Within Stillinger-Weber (force field), trigonal Cd$_{2}$Se$_{3}$Te$_{3}$Zn$_{4}$ in P3m1, #156 is found to have a unit cell volume of 324.6 Å³ and a number of atoms in the cell of 12.
Li2ZnBr2Cl2 in Cmm2 was studied in vdW-DF-cx, where its unit-cell volume (14 atoms) equals 353.8 Å³.
DyPtBi in F-43m was studied in DFT-PBEsol, where its conventional cell volume (Z = 4) equals 296.0 Å³.
tetragonal CdPb$_{2}$S$_{2}$Se in I4/mmm, #139 was studied in DFT-r2SCAN, where its volume of the conventional unit cell (12 atoms) equals 306.9 Å³.
InGaSb2 in P3m1 was studied in DFT-PBEsol, where its unit cell volume equals 126.3 Å³ and its number of formula units Z equals 1.
Within DFT-PBE, rhombohedral Fe$_{2}$In$_{3}$S$_{8}$Sc in R$\bar{3}$m, #166 is found to have a unit cell volume (hexagonal axes) of 901.3 Å³ and a number of atoms in the cell of 42.
trigonal Cd$_{6}$S$_{3}$Se$_{2}$Te in P3m1, #156 was studied in DFT (LDA), where its volume of the conventional unit cell equals 322.5 Å³ and its number of formula units Z equals 1.
Fe13Si2 in P-1 was studied in DFT-r2SCAN, where its unit cell volume (15 atoms) equals 173.1 Å³.